DFT results

Formula; Symmetry; Theory; Result
ordered Hf0.75Ti0.25C; Cmmm, No. 65; PBEsol+DMFT; electronic heat capacity coefficient γ 0.700 mJ/(mol K²)
Sr2Mg12Al7; P-3, No. 147; r2SCAN; "energy above hull 97 meV/atom; cohesive energy 2.37 eV/atom; states at Fermi level 0.36 per eV per atom; unenhanced Sommerfeld coefficient 18.1 mJ/(mol K²); density 2.30 g/cm³"